Calculated properties

Crystal	Symmetry	Method	Remark	Result
NbN	Fm-3m	PBE	-	cell volume V 86.32 Å³; number of atoms in the cell 8
orthorhombic AlLi<sub>2</sub>BaS<sub>4</sub>	I222, No. 23	PBEsol	-	volume of the conventional unit cell (Z = 2) 345.5 Å³
YSc2GaN4	R3m	PBE	-	volume of the conventional unit cell (hexagonal axes) 284.1 Å³; number of formula units Z 3; volume per atom 11.84 Å³
monoclinic TiHfO<sub>4</sub>	Pm, No. 6	HSE06	-	unit-cell volume (6 atoms) 61.35 Å³; volume per atom 10.23 Å³
monoclinic LaSbSiO<sub>6</sub>	P2<sub>1</sub>/m, No. 11	r2SCAN	-	conventional cell volume 241.9 Å³; number of formula units Z 2; volume per atom 13.44 Å³
hexagonal Ge<sub>2</sub>SiC	P-6m2, No. 187	rev-vdW-DF2	-	volume of the unit cell 81.11 Å³; number of atoms in the cell 4; volume per atom 20.28 Å³
hexagonal Ga<sub>2</sub>LiSbSe<sub>2</sub>	P6<sub>3</sub>mc, No. 186	r2SCAN+rVV10	-	unit-cell volume (Z = 6) 903.6 Å³
orthorhombic PdK<sub>2</sub>Se<sub>2</sub>	Cmc2<sub>1</sub>, No. 36	MACE-MPA-0 (machine-learned potential)	-	unit cell volume 579.1 Å³; number of atoms in the cell 20
Ca3La2Ag5	R-3m	r2SCAN	-	volume of the unit cell (hexagonal axes, Z = 3) 783.6 Å³; volume per atom 26.12 Å³
hexagonal ZnNi<sub>3</sub>Ti<sub>2</sub>	P6<sub>3</sub>/mmc, No. 194	r2SCAN	-	unit-cell volume (Z = 2) 153.5 Å³
orthorhombic In<sub>3</sub>Pb<sub>2</sub>Cl<sub>7</sub>	Cmc2<sub>1</sub>, No. 36	r2SCAN	-	volume of the conventional unit cell 1566 Å³; number of formula units Z 4
rhombohedral Al<sub>2</sub>In<sub>3</sub>P<sub>3</sub>As<sub>2</sub>	R3m, No. 160	PBEsol	-	unit cell volume (hexagonal axes, 30 atoms) 729.5 Å³
orthorhombic CuCoSi<sub>2</sub>	Pmc2<sub>1</sub>, No. 26	PET-OMat-S (machine-learned potential)	doubtful: it relaxed to a cell whose proportions differ from the given one's by over 8%	conventional cell volume (Z = 2) 100.5 Å³
monoclinic TaNb<sub>2</sub>SiGe<sub>5</sub>	C2, No. 5	r2SCAN	-	cell volume V (Z = 2) 285.2 Å³
tetragonal Al<sub>2</sub>Ni<sub>9</sub>Ti	P4/mmm, No. 123	r2SCAN	-	cell volume V 133.1 Å³; number of formula units Z 1; volume per atom 11.09 Å³
Cu2CdSnTe3S	Cm	r2SCAN+rVV10	-	cell volume V (Z = 2) 436.8 Å³
Sr4SSe3	Cmmm	r2SCAN	-	unit cell volume 481.4 Å³; number of formula units Z 2
antifluorite SnMg<sub>2</sub>	-	PBEsol	-	volume of the unit cell 305.0 Å³; number of atoms in the cell 12
CdHgMg5S7	R3m	PET-OMAD-S+D3(BJ) (machine-learned potential)	-	conventional cell volume (hexagonal axes, Z = 3) 947.1 Å³; volume per atom 22.55 Å³
CuGaSn	I4mm	PET-OMat-S (machine-learned potential)	-	unit cell volume (Z = 2) 113.4 Å³
B1 ZnO	-	HSE06+D3(BJ)	-	unit cell volume 76.01 Å³; number of atoms in the cell 8; volume per atom 9.501 Å³
orthorhombic PdCl<sub>3</sub>	Immm, No. 71	r2SCAN+rVV10	-	volume of the unit cell 172.1 Å³; number of formula units Z 2
tetragonal Ti<sub>4</sub>Sc<sub>4</sub>Si<sub>3</sub>Ge	I4mm, No. 107	r2SCAN+SOC	-	unit cell volume 437.0 Å³; number of atoms in the cell 24
monoclinic OsRuSb<sub>4</sub>	P2/m, No. 10	r2SCAN	-	conventional cell volume (Z = 1) 129.6 Å³; volume per atom 21.60 Å³
Cu2GaAl	C2/m	PBEsol	-	unit cell volume (8 atoms) 106.4 Å³
α-Tl	-	PBEsol	-	unit cell volume (2 atoms) 56.38 Å³; volume per atom 28.19 Å³
hexagonal PdTiSi	P-6m2, No. 187	HSE06	-	cell volume V (3 atoms) 43.57 Å³
trigonal BeTe	P-3m1, No. 164	LDA	-	volume of the unit cell (4 atoms) 88.11 Å³
orthorhombic In<sub>3</sub>Au<sub>6</sub>Nb<sub>2</sub>Ta	Cmmm, No. 65	PBEsol	-	cell volume 434.2 Å³; number of formula units Z 2
hexagonal GaInCu<sub>2</sub>O<sub>4</sub>	P-6m2, No. 187	AM05	-	conventional cell volume (16 atoms) 198.5 Å³
L12 TiPt3	Pm-3m	r2SCAN+SOC	-	cell volume V 60.18 Å³; number of atoms in the cell 4
orthorhombic Al<sub>4</sub>AgNiPt<sub>2</sub>	Amm2, No. 38	r2SCAN	-	cell volume 226.3 Å³; number of atoms in the cell 16; volume per atom 14.15 Å³